At the r2SCAN meta-GGA level, Ba7Cu3 (P63mc) shows a volume of the unit cell (20 atoms) of 886.8 Å³ and a volume per atom of 44.34 Å³.

According to r2SCAN meta-GGA, Cu3Zn2Al (P-3m1) has a conventional cell volume (6 atoms) of 75.42 Å³.